[r²SCAN] AgPt2Sc2 (space group P4/mbm): ε″ (interband, 3 eV) = 12, ε″ (interband, 5 eV) = 8.9